First-principles data

We ran DFT (r2SCAN) on NaNiGe (I4̄2m, tetragonal) and found that its cell volume V (Z = 8) is 411.8 Å³ and its volume per atom is 17.16 Å³.